Computed values

- Ba$_2$Zn$_4$In$_3$Ga (P-4m2): r2SCAN meta-GGA conventional cell volume 247.3 Å³, number of formula units Z 1, volume per atom 24.73 Å³
- BaTiO$_3$ (R-3): vdW-DF-cx cell volume (hexagonal axes) 428.0 Å³, number of atoms in the cell 30
- PbGe3Si14C2 (Pm): DFT (PBEsol) conventional cell volume (Z = 1) 386.1 Å³
- La5CoIn2 (Pbam): r2SCAN meta-GGA volume of the unit cell 506.2 Å³, number of atoms in the cell 16
- NbAl8 (I4/mmm): DFT (PBEsol) volume of the conventional unit cell 290.3 Å³, number of atoms in the cell 18
- Bi$_4$O$_5$Se (C2/m): r2SCAN+rVV10 unit cell volume (40 atoms) 704.4 Å³
- YTe (P-6m2): DFT (PBEsol) unit cell volume 56.70 Å³, number of formula units Z 1
- CaGa$_2$WTe$_6$ (P1): r2SCAN meta-GGA unit cell volume (Z = 8) 2639 Å³
- Ti$_2$TaWCo$_8$ (R3m): SevenNet-0 (machine-learned potential) unit cell volume (hexagonal axes) 444.0 Å³, number of atoms in the cell 36
- Ni$_2$GaAl$_2$ (I4mm): r2SCAN meta-GGA cell volume (10 atoms) 124.9 Å³, volume per atom 12.49 Å³
- Sr$_3$As$_4$ (Fdd2): r2SCAN+rVV10 cell volume 1583 Å³, number of atoms in the cell 56
- LaIn (Imma): PET-MAD-S 1.6 (machine-learned potential) unit cell volume (8 atoms) 238.1 Å³
- CuBe2GaS4 (I-4): r2SCAN meta-GGA unit cell volume (Z = 2) 261.4 Å³
- Na$_2$ScO$_6$I (R-3): HSE06 hybrid DFT unit-cell volume (hexagonal axes) 348.6 Å³, number of formula units Z 3
- MgGa5 (P-62m): r2SCAN meta-GGA volume of the conventional unit cell 109.1 Å³, number of atoms in the cell 6
- Cd3ZnS4 (P-43m): PET-OMat-S (machine-learned potential) cell volume 196.3 Å³, number of atoms in the cell 8
- FePd$_6$Cu (P4/mmm): r2SCAN meta-GGA cell volume V (Z = 1) 114.1 Å³, volume per atom 14.26 Å³
- o-P$_2$O$_5$: r2SCAN meta-GGA volume of the conventional unit cell 698.9 Å³, number of formula units Z 8
- ScRhAu$_2$ (P4/mmm): DFT-LDA volume of the conventional unit cell (Z = 1) 63.22 Å³
- ZrS (Cmcm): DFT-LDA cell volume V (Z = 4) 133.7 Å³
- Au4CoGa (Cmmm): HSE12 unit cell volume 196.6 Å³, number of formula units Z 2
- Cd$_2$AlIn$_3$O$_8$ (R-3m): HSE06 hybrid DFT volume of the unit cell (hexagonal axes) 544.0 Å³, number of formula units Z 3
- CsTlPu$_2$Cl$_8$ (P2/m): r2SCAN+rVV10 volume of the unit cell 406.6 Å³, number of atoms in the cell 12, volume per atom 33.88 Å³
- CdSn$_5$O$_6$ (P4mm): r2SCAN+D3(BJ) volume of the unit cell 205.4 Å³, number of formula units Z 1
- HgS (P4$_2$/mnm): Stillinger-Weber (force field) cell volume 216.8 Å³, number of atoms in the cell 8
- PbAl$_2$Si$_2$O$_8$ (P-3): MACE-MPA-0 (machine-learned potential) volume of the unit cell 186.8 Å³, number of atoms in the cell 13
- HgAl$_4$ (P2$_1$/m): r2SCAN meta-GGA cell volume 539.7 Å³, number of formula units Z 6
- Ni$_2$GeSi (Pmn2$_1$): r2SCAN meta-GGA volume of the conventional unit cell (8 atoms) 100.7 Å³
- NbRuB$_2$ (Pnma): r2SCAN meta-GGA cell volume (Z = 4) 172.0 Å³
- FePb (P6/mmm): MACE-MPA-0 (machine-learned potential) unit cell volume (Z = 3) 121.8 Å³, volume per atom 20.30 Å³
- In5Sn (C2/m): DFT (PBEsol) unit cell volume (12 atoms) 304.5 Å³
- Mo$_3$PtSe$_8$ (R-3): HSE06 hybrid DFT cell volume V (hexagonal axes) 708.2 Å³, number of atoms in the cell 36